Computed values

MnFeTe2 (space group P-3m1) by PET-OMat-S (machine-learned potential) → unit cell volume (4 atoms) 77.51 Å³
ThUCl8 (space group I-4) by r²SCAN+U → unit cell volume (Z = 2) 534.8 Å³
AgTaSeS2 (space group Cmcm) by PET-OMAD-S (machine-learned potential) → unit cell volume 383.9 Å³, number of formula units Z 4
CaAl2Po4 (space group I422) by DFT (PBEsol) → unit cell volume (Z = 2) 458.2 Å³